DFT results

ZrGaAl2 (I4/mmm) / DFT-PBEsol / density of states within about 0.2 eV of the Fermi level: 0.310 states/eV per atom / mean Fermi velocity: 6.659 10⁵ m/s
AuCrS₂ (No. 160) / DFT-HSE06 / calculated least direct gap: 2.25 eV / calculated band gap with spin-orbit coupling: 1.64 eV
TlCuSe (P4/nmm) / r²SCAN+rVV10 / bulk modulus: 35 GPa
Hf₄MnIr₃ (No. 139) / DFT-r2SCAN / field gradient's asymmetry (Hf): 0.85 / quadrupole coupling size (Hf): 472 MHz / highest NQR line (Hf): 93.2 MHz
OsIr (No. 129) / DFT-r2SCAN / volume: 14.1 Å³/atom
V₅Mn₆Al (No. 71), Vac_V (q = 0) defect (site 1 of 3), calculated in a cell of 24 atoms / DFT (LDA) (remark: doubtful) / density of states within about 0.4 eV of the Fermi level: 0.776 states/eV per atom / spin polarisation near the Fermi level: -27.64 % / net spin moment of the cell: 8.892 μB / largest spin moment on one atom: 1.877 μB
NaAgNb4Br4F24 (P-1), (001) surface / r²SCAN+rVV10 / surface ionization energy: 9.01 eV
B2 HoMg(111) deposited on trigonal MgAl₂C₂(0001) / r²SCAN+rVV10 with HSE06 band edges (remark: this method failed a lab check: a barrier's change between two metals on one substrate; 4f levels left out) / electron barrier: 1.52 eV / hole barrier: 1.00 eV
YMnGa (No. 189) / DFT-r2SCAN / shear modulus: 53 GPa / Young's modulus: 127 GPa
CoAsO₄ (No. 10) / rev-vdW-DF2 / mean electron effective mass: 1.04 m_e
stage-1 RbC₈ / DFT-r2SCAN / reflectance (450 nm): 3 % / reflectance (550 nm): 42 % / reflectance (633 nm): 55 % / reflectance (650 nm): 56 %
Ir₄HgGa₃ (No. 123) / DFT-HSE06 (remark: doubtful: it includes the strain energy of another functional's geometry) / formation energy: -0.28 eV/atom